## V2PdPt9 (space group P4/mmm)
r²SCAN results
ħω_p: 4.13 eV
v$_F$,rms: 3.22 ×10⁵ m/s
ρ·λ: 10.1 ×10⁻¹⁶ Ω m²
lowest plasma frequency ω$_p$: 2.37 eV
maximum plasma energy ħω_p: 4.77 eV
ρ$_{0λ}$ along the best axis: 7.80 ×10⁻¹⁶ Ω m²

## Sc2MgCo5B2 (space group P4/mbm)
r²SCAN results
ħω_p: 2.20 eV
v$_F$,rms: 2.32 ×10⁵ m/s
ρ·λ: 25.1 ×10⁻¹⁶ Ω m²
lowest plasma frequency ω$_p$: 1.73 eV
maximum plasma energy ħω_p: 2.92 eV
ρ$_{0λ}$ along the best axis: 14.1 ×10⁻¹⁶ Ω m²